| Formula | Symmetry | System | Theory | Result |
|---|---|---|---|---|
| CsLaS<sub>2</sub> (cesium lanthanum sulfide) | P6<sub>3</sub>/mmc | - | hybrid DFT (HSE06) | calculated band gap 3.41 eV |
| KLuPo<sub>2</sub> | P6<sub>3</sub>/mmc | - | r2SCAN+rVV10 | density 7.23 g/cm³; energy above competing phases 8 meV/atom; cohesive energy 3.88 eV/atom |
| Cu-Al compound Cu<sub>4</sub>Al | P2<sub>1</sub>3 | - | DFT (r2SCAN) | formation energy -0.12 eV per atom |
| ZrVC2 | R-3m | (11-20) surface, 6.2 Å film | DFT (LDA) | work function 3.76 eV |
| RuPdSi<sub>4</sub> (ruthenium palladium silicide) | R-3m | neutral V<sub>Ru</sub>, 24-atom supercell | DFT (r2SCAN) | density of states within about 0.4 eV of the Fermi level 0.305 states/eV per atom |
| LiCrP<sub>2</sub>S<sub>6</sub> | P2/c | - | DFT (PBE) | magnetic moment 0.00 μB per atom |
| Bi<sub>2</sub>MgI<sub>2</sub> (bismuth magnesium iodide) | R-3m | - | r2SCAN+rVV10 | density 6.22 g/cm³; energy above competing phases 53 meV/atom; cohesive energy 2.64 eV/atom |
| LuBSe<sub>3</sub> | R-3c | - | DFT (PBEsol) | bulk modulus 61 GPa |